According to DFT (r2SCAN), ZrTaMnRu (space group #99) has a Zr-4d N(E$_{F}$) per eV per Zr atom of 0.18, a Ta-5d N(E$_{F}$) per eV per Ta atom of 0.16, a Mn-3d N(E$_{F}$) per eV per Mn atom of 0.21 and a Ru-4d N(E$_{F}$) per eV per Ru atom of 0.17.